The 119Sn Mössbauer spectrum of CsCrSnSe4 (Pm) was studied in r²SCAN+rVV10, where its isomer shift against CaSnO3 or SnO2 (Sn) equals 1.44 mm/s, its quadrupole splitting (Sn) equals 0.21 mm/s, its field gradient Vzz (Sn) equals -2.49 ×10²¹ V/m² and its field gradient's asymmetry (Sn) equals 0.02.
Within r²SCAN+U, MgNiO2 (R-3m) (at 600 K) is found to have a cubic forces at classical thermal displacements percent of harmonic of 23, a four phonon percent of heat carrying phonons scattering of 13 and a tunnelling percent of conductivity of 4.